Crystal	Symmetry	Method	Cell volume V (8 atoms) [Å³]
Zn3CdS4	P-43m	r²SCAN	167.4